Sn3Ta4Sc4Ge [#107] | r²SCAN+SOC | cell volume (24 atoms): 500.2 Å³ | volume per atom: 20.84 Å³
AlB2-type VB2 [#191] | PBEsol | volume of the conventional unit cell: 23.15 Å³ | number of formula units Z: 1 | volume per atom: 7.718 Å³
CuGd2RbSe4 [#63] | r²SCAN+rVV10 | unit-cell volume (32 atoms): 846.1 Å³
InTi3S6 [#148] | PBEsol | volume of the unit cell (hexagonal axes, 30 atoms): 640.1 Å³
NpRa3O6 [#12] | r²SCAN+U | volume of the unit cell: 391.2 Å³ | number of atoms in the cell: 20
Sc4Bi3Te [Cmmm] | r²SCAN+SOC | unit-cell volume: 426.1 Å³ | number of atoms in the cell: 16 | volume per atom: 26.63 Å³
Ge5SSeTe3 [Cm] | PBE | unit cell volume: 513.8 Å³ | number of formula units Z: 2
SnZn2SeS3 [#8] | HSE06 | volume of the unit cell (14 atoms): 328.2 Å³ | volume per atom: 23.44 Å³
Li2CN2 [#148] | r2SCAN | cell volume V (hexagonal axes, 45 atoms): 621.9 Å³ | volume per atom: 13.82 Å³
CdK2GeO4 [#82] | r2SCAN | cell volume: 265.1 Å³ | number of formula units Z: 2
β-WB [Cmcm] | LDA | cell volume (Z = 4): 80.48 Å³ | volume per atom: 10.06 Å³
FeCsF6 [#166] | HSE06 | cell volume (hexagonal axes, Z = 3): 440.6 Å³ | volume per atom: 18.36 Å³
GaPt5P [#123] | SCAN | cell volume V (7 atoms): 102.2 Å³ | volume per atom: 14.60 Å³
SnGe2SiO8 [Pmmm] | PBE | unit cell volume: 121.0 Å³ | number of formula units Z: 1
Fe2LuB2C [#69] | LDA | unit-cell volume: 244.3 Å³ | number of formula units Z: 4 | volume per atom: 10.18 Å³
ZrMoS4 [P-6m2] | PBE+D3(BJ) | volume of the unit cell (6 atoms): 115.9 Å³ | volume per atom: 19.31 Å³